Computed values

Zr2Na5F13 (C2/m, #12)
functional: r2SCAN
maximum phonon wavenumber: 599 cm-1
highest longitudinal-optic mode frequency at the Brillouin zone centre: 599 cm-1
average phonon frequency ⟨ω⟩: 258 cm-1
θ_D (from mean phonon frequency): 495 K
maximum phonon gap: 0 cm-1
zero-point energy: 48.0 meV/atom